When 1T-NbSe$_2$ (space group P$\bar{3}$m1) is calculated with GFN1-xTB (tight binding), the conventional cell volume (3 atoms) is 51.95 Å³.
We ran HSE06+D3 on monoclinic C$_3$H$_9$ClPb (space group P2$_1$/m) and found that its conventional cell volume (28 atoms) is 336.5 Å³ and its volume per atom is 12.02 Å³.